| crystal | space group | method | E_hull [meV per atom] | cohesive energy [eV atom⁻¹] | density of states at the Fermi level [per eV per atom] | unenhanced Sommerfeld coefficient γ [mJ/(mol K²)] | density ρ [g/cm^3] |
|---|---|---|---|---|---|---|---|
| VFeRu₂ | Fm-3m | r2SCAN meta-GGA | 0.0 | 5.70 | 0.29 | 2.68 | 9.67 |